Calculated properties

Cl5Fr2Ga (I4mm)
functional: r²SCAN+rVV10
unit cell volume (16 atoms): 554.1 Å³
volume per atom: 34.63 Å³